Computed values

With r²SCAN+rVV10 with HSE06 band edges, we obtain for WTe2(001) (Pmn2_1)/BiInO3(010) (Pna2_1) (remark: this method failed a lab check: a barrier's change between two metals on one substrate) a Schottky barrier to the conduction band of 1.78 eV and a Schottky barrier to the valence band of 2.06 eV.

With DFT (LDA), we obtain for SnInCo in P4mm (at 4 GPa) a magnetic moment of 0.15 μB per atom.

With DD-RSH-CAM, we obtain for a N vacancy defect (Vac_N) in C12H16CaK2N12O16 in C2/m (Wyckoff site 4g, x = 0, y = 0.15, z = 0) (remark: further charges may be stable) a (+1/0) defect level above the top of the valence band of 4.63 eV, a (+1/0) defect level below the bottom of the conduction band of 4.15 eV, a (0/−1) defect level above the top of the valence band of 6.80 eV and a (0/−1) defect level below the bottom of the conduction band of 1.98 eV.

Calculations on the (01-12) face of BaLi3NaB6O12 in R-3 (O-terminated, with B beneath, from the bulk band edges) with DFT (r2SCAN) yield a surface electron affinity χ of -0.01 eV.